First-principles data

Task: estimate the PET-OMat-S+D3(BJ) (machine-learned potential) result for Hg2Zn4S2Te3Se (Cm).
Answer: cell volume 633.2 Å³ and number of atoms in the cell 24

Q: What does PET-OMat-S (machine-learned potential) give for TiNbInC (P-6m2)?
A: The unit cell volume (Z = 2) is 125.0 Å³.

Q: What does r2SCAN meta-GGA give for Ti4PtIn (C2/m)?
A: The volume of the unit cell (Z = 2) is 205.0 Å³ and the volume per atom is 17.08 Å³.

Q: What does r2SCAN meta-GGA give for TaNbSi2C4 (P3m1)?
A: The volume of the conventional unit cell is 98.31 Å³, the number of formula units Z is 1 and the volume per atom is 12.29 Å³.

Task: estimate the HSE06 hybrid DFT result for Ca3Ga2Ge2SiO12 (I4_1/acd).
Answer: cell volume V 1787 Å³ and number of formula units Z 8

Task: estimate the r2SCAN meta-GGA result for CsLaTaNbO7 (Cm).
Answer: unit cell volume (Z = 4) 690.4 Å³

Q: What does r²SCAN+D3(BJ)-ATM give for LaSc3I4Br4 (Cm)?
A: The volume of the conventional unit cell (24 atoms) is 775.2 Å³.

Q: What does PBEsol+SOC give for RbSnH (P21/m)?
A: The volume of the conventional unit cell (Z = 2) is 175.8 Å³.